| Crystal | Symmetry | Method | Remark | Result |
|---|---|---|---|---|
| MgPd3P16F48 | F-43m | r2SCAN+rVV10 | the magnetic order is undecided | net magnetisation per formula unit 2.00 μ_B |
| N6 Ta1 Zr5 | C2/m, no. 12 | DFT-r2SCAN | - | net magnetic moment 0.00 μB/formula unit |
| LaMgFeH7 | R-3m | DFT-r2SCAN | - | net moment per formula unit 0.00 μB |
| CaMoF6 | P42/mcm | r2SCAN+U | - | total magnetic moment 0.00 μB/formula unit |
| NbCuSi | Pnma | DFT-r2SCAN | - | magnetic moment per formula unit 0.00 μB |
| SiBr2F2 | Fdd2 | rev-vdW-DF2 | - | net magnetisation per formula unit 0.00 μ_B |
| C3 P1 Ti6 | P21/m, no. 11 | DFT-r2SCAN | - | total spin moment 0.00 μB/formula unit |
| Bi1 Cu1 Hf1 | Pmma, no. 51 | r2SCAN+rVV10 | - | total spin moment 0.00 μB per formula unit |
| C1 I2 Pr2 | P-3m1, no. 164 | rev-vdW-DF2 | 4f moments left out | net magnetic moment 0.00 μB per formula unit |
| chalcopyrite LiInSe2 | I-42d | r2SCAN+rVV10 | - | total spin moment 0.00 μB/formula unit |
| tantalum monohydride (TaH) | P4/nmm, no. 129 | DFT-r2SCAN | - | total spin moment 0.00 μB per formula unit |
| hexagonal K3Bi | P63/mmc | DFT-r2SCAN | - | magnetic moment 0.00 μB/formula unit |
| MnMo7 | P4/mmm | DFT (LDA) | another spin order may be lower | net magnetisation per formula unit 1.10 μ_B |
| CeNiRu2B2 | Cmmm | DFT-r2SCAN | the magnetic order is undecided | total magnetic moment 0.41 μB/formula unit |
| Ca1 Fe1 Li1 N2 | P3m1, no. 156 | DFT-r2SCAN | - | total magnetic moment 0.00 μB/formula unit |
| Bi3 Pb1 Rh4 | P-6m2, no. 187 | DFT-PBEsol | - | total spin moment 0.00 μB per formula unit |
| dicalcium cuprate (Ca2CuO3) | Immm, no. 71 | PBE+D3 | in its own antiferromagnetic order | magnetic moment 0.00 μB per formula unit |
| A15 Ta3Ge | - | DFT-PBEsol | - | magnetic moment 0.00 μB per formula unit |
| Fe2 Ga1 Ni12 Sn1 | I4/mmm, no. 139 | DFT-PBEsol | another spin order may be lower | magnetic moment 10.91 μB/formula unit |
| F5 K3 Zn1 | P4/mmm, no. 123 | DFT-r2SCAN | - | total spin moment 0.00 μB per formula unit |
| In1 Pt2 Sb1 Zr2 | I-42d, no. 122 | DFT-PBE | - | magnetic moment 0.00 μB per formula unit |
| Al8 Cr4 Er1 | I4/mmm, no. 139 | DFT-PBEsol | 4f moments left out | magnetic moment 0.00 μB/formula unit |
| Bi1 Fe1 O6 Sc2 | Cm, no. 8 | LAK | another spin order may be lower | total spin moment 5.0 μB per formula unit |
| In1 Pt1 Y1 | P-62m, no. 189 | DFT-r2SCAN | - | net moment per formula unit 0.00 μB |